r²SCAN predicts that Y3Fe2Ni4 (C2/m) has an E_hull of 42 meV atom⁻¹, a cohesive energy of 4.73 eV atom⁻¹, a density of states at the Fermi energy of 0.66 per eV per atom, a γ_bare of 14.04 mJ/(mol K²) and a calculated density of 6.51 g/cm³.
r²SCAN gives Mg5In4 (I4/mmm) an E_hull of 38 meV atom⁻¹, a cohesive energy of 2.11 eV atom⁻¹, a density of states at the Fermi energy of 0.39 per eV per atom, a γ_bare of 8.28 mJ/(mol K²) and a calculated density of 4.68 g/cm³.
PBEsol+DMFT predicts that CoNi3 (I4/mmm) has a coefficient of the T-linear term in the electronic heat capacity of 102.80 mJ/(mol K²).
r2SCAN+rVV10 predicts that La3SbAs (Pnma) has an E_hull of 46 meV atom⁻¹, a cohesive energy of 5.05 eV atom⁻¹, a density of states at the Fermi energy of 0.42 per eV per atom, a γ_bare of 4.95 mJ/(mol K²), a calculated density of 6.40 g/cm³ and an energy of formation including the spin-orbit interaction of -1.346 eV atom⁻¹.
r²SCAN gives tetragonal GaO (P41212, tetragonal) a constant-volume heat capacity at 50 K of 7.6 J/(mol K), a constant-volume heat capacity at 100 K of 18.4 J/(mol K), a constant-volume heat capacity at 200 K of 31.8 J/(mol K), a constant-volume heat capacity at 298 K of 38.8 J/(mol K), a constant-volume heat capacity at 600 K of 46.4 J/(mol K) and a constant-volume heat capacity at 1000 K of 48.6 J/(mol K).
PBEsol+DMFT predicts that Ti3VC2P2 (P-3m1) has a coefficient of the T-linear term in the electronic heat capacity of 9.744 mJ/(mol K²).
r²SCAN gives tetragonal Sr2LaZn (P4mm, tetragonal) an E_hull of 57 meV atom⁻¹, a cohesive energy of 2.36 eV atom⁻¹, a density of states at the Fermi energy of 0.42 per eV per atom, a γ_bare of 3.96 mJ/(mol K²) and a calculated density of 4.01 g/cm³.
r²SCAN gives Ti3V2P3 (P63/mcm) an E_hull of 100 meV atom⁻¹, a cohesive energy of 5.31 eV atom⁻¹, a density of states at the Fermi energy of 0.70 per eV per atom, a γ_bare of 13.12 mJ/(mol K²) and a calculated density of 5.19 g/cm³.
PBEsol+DMFT gives rhombohedral RuNi2AgCu4 (R-3m, rhombohedral) a coefficient of the T-linear term in the electronic heat capacity of 38.200 mJ/(mol K²).
r2SCAN, harmonic, at constant volume predicts that monoclinic Ni19Ge12 (C2, monoclinic) has a CV(298 K) from r2SCAN harmonic phonons of 719 J/(mol K).
r²SCAN gives cubic ZrPtIn (F-43m, cubic) (remark: doubtful: the average over energy may be far from the value at the Fermi level itself, and can even change the other way) a heat capacity Cp at room temperature of 76.35 J/(mol K) and an entropy at 298.15 K of 122.49 J/(mol K).
r²SCAN predicts that Sc3AlO (P63/mmc) has an E_hull of 24 meV atom⁻¹, a cohesive energy of 5.24 eV atom⁻¹, a density of states at the Fermi energy of 0.56 per eV per atom, a γ_bare of 6.65 mJ/(mol K²) and a calculated density of 3.46 g/cm³.
r²SCAN gives tetragonal Sr2MgZn2 (P4/mbm, tetragonal) an E_hull of 50 meV atom⁻¹, a cohesive energy of 1.79 eV atom⁻¹, a density of states at the Fermi energy of 0.87 per eV per atom, a γ_bare of 10.25 mJ/(mol K²) and a calculated density of 3.69 g/cm³.
r2SCAN+rVV10 gives orthorhombic antiperovskite Ba3GeO an entropy of lattice vibrations at 50 K of 43.5 J/(mol K), an entropy of lattice vibrations at 100 K of 100.0 J/(mol K), an entropy of lattice vibrations at 200 K of 174.5 J/(mol K), an entropy of lattice vibrations at 298 K of 222.0 J/(mol K), an entropy of lattice vibrations at 600 K of 307.5 J/(mol K) and an entropy of lattice vibrations at 1000 K of 371.0 J/(mol K).
r²SCAN gives SnGeSi2O8 (C2/m) a lowest zone-centre optic mode frequency (negative when imaginary) of 163.1 cm⁻¹, a directionally averaged linear coefficient of thermal expansion (CTE) at room temperature of 4.293 10⁻⁶/K, a Grüneisen parameter at room temperature of 1.188, a heat capacity Cp at room temperature of 192.8 J/(mol K) and an entropy at 298.15 K of 141.5 J/(mol K).
PBEsol+DMFT gives the (110) surface of VIrCoAl (F-43m) (6.2 Å film) a coefficient of the T-linear term in the electronic heat capacity of 15.280 mJ/(mol K²).